Crystal & Space group & System & Functional & Conduction band minimum below the vacuum level [eV] \\
\hline
La4Cu3MoO12 & P21/m & (001) surface, ending in O over La2MoO5, from the bulk band edges & hybrid DFT (HSE06) & 3.5 \\